r2SCAN+U and PBEsol+U run on SrFeIrO6 (P312) finished: single-crystal elastic constant C11 = 191 GPa, single-crystal elastic constant C12 = 92.4 GPa, single-crystal elastic constant C13 = 62.3 GPa, single-crystal elastic constant C33 = 111 GPa, single-crystal elastic constant C44 = 35.2 GPa, single-crystal elastic constant C15 = -21.3 GPa
r2SCAN shifted to the HSE06 gap run on sodium terbium holmium sulfide (Na2TbHoS4) (No. 10) (remark: 4f levels left out) finished: direct optical absorption onset E_onset at 1 μm⁻¹ = 3.98 eV, theoretical E_onset − E_g = 0.79 eV, direct optical absorption onset E_onset at 10 μm⁻¹ = 4.04 eV, 589 nm absorption coefficient due to k-conserving transitions = 0.00 per μm, maximum theoretical PV efficiency for a 0.5-micrometer-thick absorber (direct absorption only) = 0.1 %
HSE run on Sr2AgF6 (P-1) finished: theoretical minimum direct band gap = 3.25 eV
r2SCAN+rVV10 run on BiScTe3 (R3m) (remark: without LO-TO splitting) finished: highest-frequency Γ mode without LO–TO splitting = 234 cm⁻¹
r2SCAN+U run on AgMnPdO4 (Imma), at 300 K finished: 3rd-order/2nd-order force ratio in percent for thermal displacements with classical statistics = 16, Γ_4ph as a percentage of Γ_total for heat-carrying phonons = 7, wave-like tunneling share of κ_L in percent = 7
r2SCAN+SOC run on strontium aluminum oxide (Sr2Al2O5) (No. 46), positive charge carriers (holes) finished: thermoelectric power at 600 K and a carrier density of 1e+18 cm⁻³ = 664 uV/K, thermoelectric power at 600 K and a carrier density of 1e+19 cm⁻³ = 466 uV/K, thermoelectric power at 600 K and a carrier density of 1e+20 cm⁻³ = 268 uV/K, thermoelectric power at 600 K and a carrier density of 1e+21 cm⁻³ = 90 uV/K
HSE06 with spin-orbit coupling run on cadmium aluminum oxide (CdAl2O4) (No. 148) finished: theoretical bandgap = 4.49 eV
r²SCAN run on intermetallic CrFe2Ir (No. 139) finished: single-crystal elastic constant C11 = 222 GPa, single-crystal elastic constant C12 = 138 GPa, single-crystal elastic constant C13 = 154 GPa, single-crystal elastic constant C33 = 257 GPa, single-crystal elastic constant C44 = 120 GPa, single-crystal elastic constant C66 = 127 GPa
HSE06+SOC run on lead sulfide (Pb6S5) (No. 12), conduction electrons finished: thermoelectric power at 600 K and a carrier density of 1e+18 cm⁻³ = -15 uV/K, thermoelectric power at 600 K and a carrier density of 1e+19 cm⁻³ = -17 uV/K, thermoelectric power at 600 K and a carrier density of 1e+20 cm⁻³ = -35 uV/K, thermoelectric power at 600 K and a carrier density of 1e+21 cm⁻³ = -63 uV/K
r²SCAN run on intermetallic Sc5Rh6Al (No. 71) finished: zz component of the Al electric-field-gradient tensor in its principal axis system = 0.19 ×10²¹ V/m², EFG asymmetry (Al) = 0.56, modulus of the aluminum nuclear quadrupole coupling e²Qq/h = 0.673 MHz, frequency of the uppermost Al NQR line = 0.192 MHz
HSE run on magnesium hafnium nitride (MgHfN2) (No. 141) finished: net magnetization = 0.00 μ_B/atom
r2SCAN+SOC run on A15 V3Si (No. 223) finished: local orbital moment on V for spin quantisation along the a axis = -0.004 μB
r2SCAN+rVV10 run on intermetallic Ba3Ag2Bi4 (No. 12) finished: volume-normalised absorption cross-section of a small spherical particle in water over 400–700 nm = 14 μm²/μm³, volume-normalised absorption cross-section of a small spherical particle in water over 700–1350 nm = 6.0 μm²/μm³
r²SCAN run on intermetallic CaRhAl (No. 62) finished: hyperbolic bandwidth = 0.00 eV, average interband ε₂ between 800 and 2500 nm = 36
r²SCAN run on Sr3Ta5O15 (P4/mbm) finished: net magnetization = 0.00 μ_B/atom
r2SCAN with HSE06 band edges run on SnZnAsP (No. 24), O substituting for As, under the most favorable growth conditions for the defect finished: formation energy (E_F = E_g/2) = 1.94 eV